First-principles data

Within r2SCAN meta-GGA, La2NiPd3Al2 [P3m1] is found to have a C11 of 154 GPa, a C12 of 72.7 GPa, a C13 of 61.2 GPa, a C33 of 110 GPa, a C44 of 25.5 GPa and a C14 of 2.5 GPa.
WPt$_2$Al [P4/mmm] was studied in DFT (PBEsol), where its calculated energy band gap equals 0.00 eV.
Sr2CaAl2Sb4 [C2/m] was studied in r2SCAN+rVV10, where its electric field gradient V$_{zz}$ at Sr equals 1.05 ×10²¹ V/m², its Sr-site field-gradient asymmetry parameter equals 0.25, its Sr quadrupolar coupling constant C$_Q$ (absolute value) equals 7.73 MHz, its highest NQR transition frequency for Sr equals 1.28 MHz, its electric field gradient V$_{zz}$ at Ca equals 2.59 ×10²¹ V/m² and its Ca-site field-gradient asymmetry parameter equals 0.11.
Within r2SCAN+rVV10, CsUTiTe$_5$ [Pmma] is found to have a density of states at the Fermi energy of 0.29 per eV per atom.
Zr$_8$Ni [I4/mmm] was studied in EAM (force field) (remark: doubtful: it relaxed to a cell whose proportions differ from the given one's by over 8%), where its bulk elastic modulus equals 106 GPa.
Within r2SCAN meta-GGA, Pt$_2$Cu$_3$Zn$_4$ [C2/m] is found to have a N(E$_F$) including spin-orbit coupling of 0.25 per eV per atom and an E$_{coh}$ (SOC) of 3.43 eV atom⁻¹.
VSCl [C2/m] was studied in DFT-LDA (remark: doubtful: it includes the strain energy of another functional's geometry), where its ΔE$_f$ equals -1.26 eV atom⁻¹.
A neutral Zn vacancy (V$_\text{Zn}$) (site 2 of 3) in Ba$_2$Au$_3$Zn$_4$Al [P$\bar{4}$m2] (40-atom simulation cell) was studied in optB88-vdW, where its density of states N(E) averaged over approximately E$_F$ ± 0.4 eV equals 0.496 states/eV per atom.
NbMn$_3$Al$_9$ [P6$_3$/mmc] was studied in r2SCAN meta-GGA, where its density equals 4.19 g cm⁻³, its energy relative to competing phases equals 189 meV/atom, its E$_{coh}$ per atom equals 3.87 eV atom⁻¹ and its N(E$_F$) equals 0.39 per eV per atom.
Within DFT (PBEsol), TaMoSi [Fmmm] is found to have a ΔE$_f$ of -0.46 eV atom⁻¹.
MgAl$_3$SiP$_5$ [C222$_1$] was studied in r2SCAN+rVV10, where its ΔE$_f$ equals -0.63 eV atom⁻¹.
GaSi2Se [P-3m1] was studied in r2SCAN+rVV10, where its r2SCAN phonon thermal conductivity in the a direction at 300 K from Boltzmann transport theory equals 37.24 W/mK, its κ$_L$ along b at 300 K (r2SCAN, phonon BTE) equals 37.24 W/mK, its c-axis κ$_{lat}$ at 300 K from first-principles Boltzmann transport (r²SCAN) equals 1.85 W/mK, its Λ at κ$_{cum}$/κ$_L$ = 0.5 (r2SCAN phonon BTE, 300 K) equals 157.5 nm, its direction-averaged phonon thermal conductivity of the isotopically pure crystal at 300 K from the Boltzmann transport equation with r2SCAN equals 27.63 W/mK and its proportion of heat-carrying phonon scattering due to four-phonon interactions in an r2SCAN BTE calculation at 300 K equals 7.8 %.
Within r2SCAN+U, MnHP$_2$O$_7$ [P2$_1$/c] is found to have a Weiss constant θ of 5.7 K.
NiZr$_2$Te$_4$ [Cm] was studied in r2SCAN+rVV10 (remark: metallic, and in good metals electrons carry most of the heat), where its B/G ratio equals 1.63, its v$_l$ equals 3.87 km/s, its transverse acoustic velocity equals 2.25 km/s, its Debye velocity equals 2.50 km/s, its T$_D$ equals 251 K and its minimal lattice thermal conductivity (k$_{min}$) equals 0.53 W/mK.
Within HSE06 hybrid DFT, K$_2$PuCl$_6$ [C2/m] is found to have a maximum site-projected spin moment of 3.926 μ_B.
BaAs$_2$Te$_2$Se$_6$ [P$\bar{1}$] was studied in r2SCAN+rVV10, where its electric field gradient V$_{zz}$ at Ba equals -1.53 ×10²¹ V/m², its Ba-site field-gradient asymmetry parameter equals 0.73, its Ba quadrupolar coupling constant C$_Q$ (absolute value) equals 8.74 MHz, its highest NQR transition frequency for Ba equals 4.74 MHz, its electric field gradient V$_{zz}$ at As equals -12.6 ×10²¹ V/m² and its As-site field-gradient asymmetry parameter equals 0.54.
Within r2SCAN+rVV10, Ba$_2$CaPt$_4$Sb$_3$ [P$\bar{4}$m2] is found to have a bare conduction-electron plasma energy E$_p$ of 3.48 eV, a minimum principal-axis bare plasma energy ħω_p,min of 2.91 eV, a position of the lowest plasmon resonance of 12.27 eV, a solar absorptance at zero transmittance of 52 %, a visible transmittance T$_{vis}$ at a film thickness of 10 nm of 38 % and a hyperbolic spectral bandwidth Δ(ħω) of 0.00 eV.
Laves phase CsBi$_2$ was studied in r2SCAN+rVV10, where its density equals 8.07 g cm⁻³ and its E$_{coh}$ per atom equals 2.38 eV atom⁻¹.
Ti$_2$MnRh$_9$ [P4/mmm] was studied in r2SCAN meta-GGA (remark: metallic, and in good metals electrons carry most of the heat), where its B/G ratio equals 1.84, its v$_l$ equals 6.20 km/s, its transverse acoustic velocity equals 3.48 km/s, its Debye velocity equals 3.87 km/s, its T$_D$ equals 480 K and its minimal lattice thermal conductivity (k$_{min}$) equals 1.3 W/mK.
GaAl$_2$N$_3$ [I4/mmm] (at a pressure of 20 GPa) was studied in r2SCAN meta-GGA, where its lowest zone-center optical phonon frequency (negative if imaginary) equals 232.2 1/cm, its mean κ$_{lat}$ (T = 300 K) equals 54.68 W/mK, its lattice thermal conductivity perpendicular to the c axis at 300 K equals 61.54 W/mK and its average lattice thermal conductivity of the isotopically pure crystal at 300 K equals 55.44 W/mK.
Within HSE06+SOC, electrons in CsMnO4 [Pnma] (remark: The electrons are so heavy that they may hop rather than move in bands, which the calculation assumes) is found to have a peak τ-scaled power factor σS²/τ at 300 K of 9.7 ×10¹⁰ W/(m K² s), a peak τ-scaled power factor σS²/τ at 600 K of 10 ×10¹⁰ W/(m K² s) and a peak τ-scaled power factor σS²/τ at 900 K of 9.1 ×10¹⁰ W/(m K² s).
K$_3$In$_3$OsO$_8$ [R$\bar{3}$m] was studied in r2SCAN shifted to the HSE06 gap, where its refractive index at 589 nm (E ⊥ c) equals 1.96 and its RI at 589 nm (along c) equals 1.83.
Fr$_2$TcBr$_6$ [Fm$\bar{3}$m] was studied in r2SCAN+SOC, where its MAE density equals 0.025 MJ/m³ and its magneto-crystalline anisotropy energy E$_{MCA}$ equals 0.048 meV per magnetic atom.
BaMg8Al4 [I4/mmm] was studied in r2SCAN meta-GGA, where its (ρλ)_max (worst transport axis) equals 23.4 ×10⁻¹⁶ Ω m².
Within r2SCAN meta-GGA, MnCoP6 [C2/m] is found to have a Bader partial charge averaged over Mn sites of 0.80 e, a Bader partial charge averaged over Co sites of 0.22 e and a Bader partial charge averaged over P sites of -0.17 e.
a film of Fm$\bar{3}$m Pt(100) on P6$_3$/mmc CuAlO$_2$(10$\bar{1}$0) was studied in r2SCAN+rVV10, where its closest atomic contact across the interface equals 2.27 Å and its dipole-induced potential shift at the interface equals 1.21 eV.
Mg3MnH7 [P63/mmc] was studied in r2SCAN+SOC, where its SOC-induced valence-band spin splitting equals 0.00 meV, its valence-band spin-splitting constant equals 0.00 eV Å, its spin splitting Δ$_{CB}$ equals 0.00 meV and its spin-splitting parameter α of the conduction band equals 0.00 eV Å.
Cs2Cu3NiF10 [P-1] was studied in HSE06 hybrid DFT, where its calculated lowest direct bandgap equals 4.38 eV.
LiBaYBr$_6$ [P$\bar{3}$1c] was studied in r2SCAN+rVV10, where its m*$_{DOS}$ (electrons) equals 8.3 m₀, its N$_C$ (300 K) equals 6e+20 per cm³, its CB1–CB2 separation equals 0.00 eV, its hole effective mass m$_p$* equals 4.7 m₀, its hole DOS effective mass equals 11 m₀ and its effective density of states at the valence band edge at 300 K equals 9.3e+20 per cm³.
Within AM05, Co$_3$Ge$_2$S$_2$ [R$\bar{3}$m] is found to have a net magnetic moment μ of 0.02 Bohr magnetons per atom.
GaS [R$\bar{3}$m] was studied in r2SCAN+rVV10, where its net magnetic moment μ equals 0.00 Bohr magnetons per atom.
C20H20N6NiO10 [P-1] was studied in r2SCAN+rVV10, where its Ni magnetic moment equals 1.66 μ_B.